Crystal	Symmetry	Case	Functional	Average DOS within approximately ±0.4 eV of the Fermi level [states/eV per atom]
Mg$_2$AuIn intermetallic	P4/mmm, #123	neutral Mg vacancy (V$_{\mathrm{Mg}}$), supercell of 32 atoms	r²SCAN+D3(BJ)+SOC	0.322
Rh$_3$In$_3$Ga intermetallic	R-3m, #166	-	HSEsol	0.406